First-principles data

DFT (r2SCAN) predicts that Ti₅As₃ (Pnma) has a convex hull distance ΔE_hull of 24 meV atom⁻¹, a cohesive energy (E_coh) of 4.98 eV per atom, a density of states at the Fermi level of 0.72 per eV per atom, a bare electronic specific heat coefficient γ of 13.52 mJ/(mol K²) and a density ρ of 6.03 g cm⁻³.

DFT (r2SCAN) predicts that Y₄W₂Zn₃C₃ (C2/c) has a convex hull distance ΔE_hull of 51 meV atom⁻¹, a cohesive energy (E_coh) of 5.35 eV per atom, a density of states at the Fermi level of 0.45 per eV per atom, a bare electronic specific heat coefficient γ of 12.6 mJ/(mol K²), a density ρ of 7.63 g cm⁻³ and a DFT+SOC formation energy of -0.375 eV per atom.

DFT (r2SCAN) gives RhPtGa4 (P4/mmm) a convex hull distance ΔE_hull of 52 meV atom⁻¹, a cohesive energy (E_coh) of 4.30 eV per atom, a density of states at the Fermi level of 0.39 per eV per atom, a bare electronic specific heat coefficient γ of 5.46 mJ/(mol K²), a density ρ of 9.37 g cm⁻³ and a DFT+SOC formation energy of -0.543 eV per atom.

DFT (r2SCAN) predicts that V₄Cr₃Ru (Pmmm) has a convex hull distance ΔE_hull of 41 meV atom⁻¹, a cohesive energy (E_coh) of 4.58 eV per atom, a density of states at the Fermi level of 0.55 per eV per atom, a bare electronic specific heat coefficient γ of 10.32 mJ/(mol K²) and a density ρ of 7.43 g cm⁻³.

DFT (r2SCAN) predicts that Ba₂Ca₃Ag₂ (C2/m) has a convex hull distance ΔE_hull of 31 meV atom⁻¹, a cohesive energy (E_coh) of 2.46 eV per atom, a density of states at the Fermi level of 0.74 per eV per atom, a bare electronic specific heat coefficient γ of 12.25 mJ/(mol K²) and a density ρ of 3.73 g cm⁻³.

DFT (r2SCAN) gives La2Ni3CuSi4 (P-4m2) a convex hull distance ΔE_hull of 7 meV atom⁻¹, a cohesive energy (E_coh) of 5.17 eV per atom, a density of states at the Fermi level of 0.45 per eV per atom, a bare electronic specific heat coefficient γ of 10.6 mJ/(mol K²) and a density ρ of 6.42 g cm⁻³.

DFT (r2SCAN) gives NbMnPd6 (P4/mmm) a convex hull distance ΔE_hull of 0.0 meV atom⁻¹, a cohesive energy (E_coh) of 4.73 eV per atom, a density of states at the Fermi level of 0.27 per eV per atom, a bare electronic specific heat coefficient γ of 5.04 mJ/(mol K²) and a density ρ of 10.83 g cm⁻³.

DFT (r2SCAN) gives Sc₂Nb₄Zn₃C₃ (C2/c) a convex hull distance ΔE_hull of 28 meV atom⁻¹, a cohesive energy (E_coh) of 5.64 eV per atom, a density of states at the Fermi level of 0.47 per eV per atom, a bare electronic specific heat coefficient γ of 13.2 mJ/(mol K²) and a density ρ of 6.35 g cm⁻³.

DFT (r2SCAN) predicts that TaCuGa₂ (P4/mmm) has a convex hull distance ΔE_hull of 41 meV atom⁻¹, a cohesive energy (E_coh) of 4.58 eV per atom, a density of states at the Fermi level of 0.20 per eV per atom, a bare electronic specific heat coefficient γ of 1.84 mJ/(mol K²), a density ρ of 10.95 g cm⁻³ and a DFT+SOC formation energy of -0.197 eV per atom.

DFT (r2SCAN) predicts that GdAu (Pm-3m) has a convex hull distance ΔE_hull of 38 meV atom⁻¹, a cohesive energy (E_coh) of 4.57 eV per atom, a density of states at the Fermi level of 0.53 per eV per atom, a bare electronic specific heat coefficient γ of 2.50 mJ/(mol K²), a density ρ of 12.4 g cm⁻³ and a DFT+SOC formation energy of -0.865 eV per atom.

r²SCAN+rVV10 predicts that CuSbSe3 (Cmc21) has a convex hull distance ΔE_hull of 107 meV atom⁻¹, a cohesive energy (E_coh) of 3.13 eV per atom, a density of states at the Fermi level of 0.71 per eV per atom, a bare electronic specific heat coefficient γ of 8.35 mJ/(mol K²), a density ρ of 5.84 g cm⁻³ and a DFT+SOC formation energy of -0.117 eV per atom.

DFT (r2SCAN) predicts that LaPtTl (P6̄2m) has a convex hull distance ΔE_hull of 0.0 meV atom⁻¹, a cohesive energy (E_coh) of 4.83 eV per atom, a density of states at the Fermi level of 0.68 per eV per atom, a bare electronic specific heat coefficient γ of 4.80 mJ/(mol K²), a density ρ of 12.14 g cm⁻³ and a DFT+SOC formation energy of -0.930 eV per atom.

DFT (r2SCAN) gives LaYPS (R3m) a convex hull distance ΔE_hull of 24 meV atom⁻¹, a cohesive energy (E_coh) of 5.75 eV per atom, a density of states at the Fermi level of 0.34 per eV per atom, a bare electronic specific heat coefficient γ of 3.20 mJ/(mol K²) and a density ρ of 4.96 g cm⁻³.

DFT (r2SCAN) predicts that LaPdAuGa₂ (P4/nmm) has a convex hull distance ΔE_hull of 0.0 meV atom⁻¹, a cohesive energy (E_coh) of 4.25 eV per atom, a density of states at the Fermi level of 0.52 per eV per atom, a bare electronic specific heat coefficient γ of 6.10 mJ/(mol K²), a density ρ of 9.55 g cm⁻³ and a DFT+SOC formation energy of -0.839 eV per atom.

DFT (r2SCAN) predicts that SrAg₂Au₄ (I4/mmm) has a convex hull distance ΔE_hull of 4 meV atom⁻¹, a cohesive energy (E_coh) of 3.42 eV per atom, a density of states at the Fermi level of 0.33 per eV per atom, a bare electronic specific heat coefficient γ of 5.46 mJ/(mol K²), a density ρ of 12.74 g cm⁻³ and a DFT+SOC formation energy of -0.381 eV per atom.

DFT (r2SCAN) predicts that MoNi₂Pt₉ (P4/mmm) has a convex hull distance ΔE_hull of 30 meV atom⁻¹, a cohesive energy (E_coh) of 5.66 eV per atom, a density of states at the Fermi level of 0.95 per eV per atom, a bare electronic specific heat coefficient γ of 26.8 mJ/(mol K²), a density ρ of 18.56 g cm⁻³ and a DFT+SOC formation energy of -0.142 eV per atom.

r²SCAN+rVV10 predicts that AgGe₂TeSe₂ (Cmc2₁) has a convex hull distance ΔE_hull of 113 meV atom⁻¹, a cohesive energy (E_coh) of 3.28 eV per atom, a density of states at the Fermi level of 0.40 per eV per atom, a bare electronic specific heat coefficient γ of 5.70 mJ/(mol K²), a density ρ of 5.67 g cm⁻³ and a DFT+SOC formation energy of -0.074 eV per atom.

r²SCAN+rVV10 gives MnTaS₄ (P2/m) a convex hull distance ΔE_hull of 31 meV atom⁻¹, a cohesive energy (E_coh) of 5.00 eV per atom, a density of states at the Fermi level of 0.29 per eV per atom, a bare electronic specific heat coefficient γ of 4.14 mJ/(mol K²), a density ρ of 5.04 g cm⁻³ and a DFT+SOC formation energy of -0.979 eV per atom.

DFT (r2SCAN) predicts that LaFeSi₂ (R3̄m) has a convex hull distance ΔE_hull of 43 meV atom⁻¹, a cohesive energy (E_coh) of 5.02 eV per atom, a density of states at the Fermi level of 0.49 per eV per atom, a bare electronic specific heat coefficient γ of 4.68 mJ/(mol K²) and a density ρ of 5.58 g cm⁻³.

DFT (r2SCAN) predicts that Ti₃Zn₃N (Fd3̄m) has a convex hull distance ΔE_hull of 0.0 meV atom⁻¹, a cohesive energy (E_coh) of 4.13 eV per atom, a density of states at the Fermi level of 0.60 per eV per atom, a bare electronic specific heat coefficient γ of 9.94 mJ/(mol K²) and a density ρ of 6.34 g cm⁻³.

r²SCAN+rVV10 gives AgPbBr4 (P21/c) a convex hull distance ΔE_hull of 66 meV atom⁻¹, a cohesive energy (E_coh) of 2.65 eV per atom, a density of states at the Fermi level of 0.72 per eV per atom, a bare electronic specific heat coefficient γ of 10.20 mJ/(mol K²), a density ρ of 5.61 g cm⁻³ and a DFT+SOC formation energy of -0.572 eV per atom.

DFT (r2SCAN) gives Ca₂LaPt₂ (P2₁/m) a convex hull distance ΔE_hull of 72 meV atom⁻¹, a cohesive energy (E_coh) of 4.82 eV per atom, a density of states at the Fermi level of 0.44 per eV per atom, a bare electronic specific heat coefficient γ of 5.25 mJ/(mol K²), a density ρ of 7.28 g cm⁻³ and a DFT+SOC formation energy of -0.890 eV per atom.

DFT (r2SCAN) gives Pd₅InS (P4/mmm) a convex hull distance ΔE_hull of 13 meV atom⁻¹, a cohesive energy (E_coh) of 4.11 eV per atom, a density of states at the Fermi level of 0.45 per eV per atom, a bare electronic specific heat coefficient γ of 7.42 mJ/(mol K²) and a density ρ of 10.19 g cm⁻³.

DFT (r2SCAN) predicts that Ca₃Cu₄Al₂ (C2/m) has a convex hull distance ΔE_hull of 0.0 meV atom⁻¹, a cohesive energy (E_coh) of 3.48 eV per atom, a density of states at the Fermi level of 0.48 per eV per atom, a bare electronic specific heat coefficient γ of 10.17 mJ/(mol K²) and a density ρ of 3.91 g cm⁻³.

DFT (r2SCAN) predicts that Ti₄C₂P (Cmcm) has a convex hull distance ΔE_hull of 29 meV atom⁻¹, a cohesive energy (E_coh) of 6.42 eV per atom, a density of states at the Fermi level of 0.36 per eV per atom, a bare electronic specific heat coefficient γ of 5.88 mJ/(mol K²) and a density ρ of 4.72 g cm⁻³.

DFT (r2SCAN) gives Sr3Mg7Ag2 (R-3m) a convex hull distance ΔE_hull of 28 meV atom⁻¹, a cohesive energy (E_coh) of 2.06 eV per atom, a density of states at the Fermi level of 0.65 per eV per atom, a bare electronic specific heat coefficient γ of 18.4 mJ/(mol K²) and a density ρ of 3.22 g cm⁻³.

DFT (r2SCAN) predicts that HfTiBiAs (P6̄m2) has a convex hull distance ΔE_hull of 42 meV atom⁻¹, a cohesive energy (E_coh) of 4.75 eV per atom, a density of states at the Fermi level of 0.33 per eV per atom, a bare electronic specific heat coefficient γ of 3.12 mJ/(mol K²), a density ρ of 10 g cm⁻³ and a DFT+SOC formation energy of -0.693 eV per atom.

DFT (r2SCAN) gives Ba₃Pt₈Sn (R3m) a convex hull distance ΔE_hull of 77 meV atom⁻¹, a cohesive energy (E_coh) of 5.26 eV per atom, a density of states at the Fermi level of 0.50 per eV per atom, a bare electronic specific heat coefficient γ of 14.2 mJ/(mol K²), a density ρ of 13.95 g cm⁻³ and a DFT+SOC formation energy of -0.649 eV per atom.

DFT (r2SCAN) gives Ag6Ga2Al3 (R-3m) a convex hull distance ΔE_hull of 54 meV atom⁻¹, a cohesive energy (E_coh) of 3.05 eV per atom, a density of states at the Fermi level of 0.30 per eV per atom, a bare electronic specific heat coefficient γ of 7.7 mJ/(mol K²) and a density ρ of 7.85 g cm⁻³.

DFT (r2SCAN) gives Ag₇Zn₂ (P6̄2m) a convex hull distance ΔE_hull of 20 meV atom⁻¹, a cohesive energy (E_coh) of 2.56 eV per atom, a density of states at the Fermi level of 0.26 per eV per atom, a bare electronic specific heat coefficient γ of 5.40 mJ/(mol K²) and a density ρ of 9.83 g cm⁻³.

DFT (r2SCAN) gives ScZr₃Mo₈ (R3m) a convex hull distance ΔE_hull of 0.0 meV atom⁻¹, a cohesive energy (E_coh) of 5.61 eV per atom, a density of states at the Fermi level of 0.56 per eV per atom, a bare electronic specific heat coefficient γ of 15.8 mJ/(mol K²) and a density ρ of 8.27 g cm⁻³.

DFT (r2SCAN) gives Sc₂HfGa₆ (P6/mmm) a convex hull distance ΔE_hull of 47 meV atom⁻¹, a cohesive energy (E_coh) of 4.03 eV per atom, a density of states at the Fermi level of 0.29 per eV per atom, a bare electronic specific heat coefficient γ of 6.12 mJ/(mol K²), a density ρ of 7.35 g cm⁻³ and a DFT+SOC formation energy of -0.536 eV per atom.